DFT results

The (1 1 2) facet of Ho2ZnSb4 in No. 115 was studied in r2SCAN, where its work function equals 4.48 eV. BaZn2O3 in No. 71 was studied in AMSET (on r2SCAN's bands), where its mobility of electrons in the photodiode equals 79.5 cm²/(V s) and its mobility of holes in the photodiode equals 12.5 cm²/(V s). Pu3Pd4 in No. 148 was studied in r2SCAN, where its colour CIELAB (L*) equals 77, its colour CIELAB (a*) equals 1 and its colour CIELAB (b*) equals 5. Within r2SCAN, CdSiAs2 in No. 38 is found to have a volume of 24.8 Å³/atom. Mn2Ir in P4/mmm was studied in r2SCAN, where its volume equals 14.0 Å³/atom. Pt5AgGe in P4/mmm was studied in r2SCAN, where its reflectance (450 nm) equals 57 %, its reflectance (550 nm) equals 65 %, its reflectance (633 nm) equals 68 % and its reflectance (650 nm) equals 68 %. Within HSE06, the (1 0 0) facet of Ca2Pt2In in No. 15 (19.3 Å thick layer) is found to have a calculated band gap of 0.00 eV. Fluorine replacing oxygen in K3Ge(OH)S3·H2O in No. 2 (chemical potentials from equilibrium with the compound's decomposition products, position 2i, (x, y, z) = (0.4, 0.0, 0.29)) was studied in r2SCAN with HSE06 band edges, where its formation energy with Fermi level at valence band top (charge +1) equals -0.77 eV, its formation energy with Fermi level at valence band top (charge 0) equals 2.45 eV and its formation energy with Fermi level at valence band top (charge -1) equals 4.20 eV. MoCr2Ir5 in No. 42 was studied in r2SCAN, where its shear modulus equals 165 GPa, its Young's modulus equals 417 GPa, its Poisson ratio equals 0.26, its density equals 17.2 g/cm³, its hydrostatic bulk modulus equals 294 GPa and its universal anisotropy index equals 0.24. Ruddlesden–Popper Sr3V2O7 in I4/mmm was studied in r2SCAN+DMFT at 600 K, where its magnetic ions' share of the states at the poorer edge of the gap by DMFT, taken as 0 if there is no gap or a wide band sets it equals 0.00 %. The (2 1 0) facet of B1 RbF (top layer half a layer of RbF, then RbF) was studied in r2SCAN, where its filled surface states above valence top equals 0.45 eV and its tensile surface stress averaged over directions equals 0.3 N/m. Within r2SCAN, HfNi5 in No. 65 is found to have a lowest optical phonon at the zone centre (negative if imaginary) of 128.6 cm⁻¹. La2Ir3Pd2B4 in Fmmm was studied in r2SCAN, where its interband ε2 (0.5 eV) equals 55, its interband ε2 (0.75 eV) equals 28, its interband ε2 (1 eV) equals 24, its interband ε2 (1.25 eV) equals 18, its interband ε2 (1.5 eV) equals 19 and its interband ε2 (2 eV) equals 15. BaPo in No. 225 was studied in r2SCAN, where its bulk modulus equals 28 GPa. Cs2SrU3S8 in R3m was studied in r2SCAN+rVV10, where its energy above hull equals 42 meV/atom, its cohesive energy equals 5.14 eV/atom, its density equals 4.44 g/cm³ and its formation energy with spin-orbit coupling equals -1.846 eV/atom. LiAcNI in No. 160 was studied in r2SCAN+rVV10, where its mean Bader charge (Li) equals 0.87 e, its mean Bader charge (Ac) equals 1.94 e, its mean Bader charge (N) equals -1.96 e and its mean Bader charge (I) equals -0.86 e. Within LDA (VWN), BaSr3S4 in No. 123 is found to have a calculated smallest direct gap of 2.159 eV. Within r2SCAN, La2Au3Si in No. 69 is found to have a width of hyperbolic range of 0.00 eV and a mean interband ε2 from 800 to 2500 nm of 37. Within HSE06, PdF2 in No. 14 is found to have an electronic permittivity of 3.37, a refractive index of 1.84, a birefringence of 0.379, a reflectance below the gap of 0.087 and an electronic polarisability of 4.24 Å³ per formula unit. Sn5Se3Te2 in Immm was studied in SCAN+rVV10, where its energy of formation equals -0.29 eV/atom. Pd8CuSi2 in No. 71 was studied in r2SCAN, where its states at the Fermi level per eV per atom of its element (Pd 4d) equals 0.27, its states at the Fermi level per eV per atom of its element (Cu 3d) equals 0.27 and its states at the Fermi level per eV per atom of its element (Si 3p) equals 0.34. Holes in cubic K2PtBr6 in Fm-3m was studied in HSE06 + SOC, where its Seebeck coefficient at 900 K (doping 1e+18 per cm³) equals 775 μV/K, its Seebeck coefficient at 900 K (doping 1e+19 per cm³) equals 577 μV/K, its Seebeck coefficient at 900 K (doping 1e+20 per cm³) equals 379 μV/K and its Seebeck coefficient at 900 K (doping 1e+21 per cm³) equals 185 μV/K. Within r2SCAN, Cr3C2 in Pnma is found to have a reflectance (450 nm) of 54 %, a reflectance (550 nm) of 57 %, a reflectance (633 nm) of 57 % and a reflectance (650 nm) of 57 %. Li5CrI8 in No. 65 was studied in r2SCAN+U+rVV10, where its effective density of valence states at 300 K equals 1.5e+20 per cm³, its distance to the next valence band of its spin equals 0.00 eV and its distance to the valence top of the other spin equals 0.06 eV.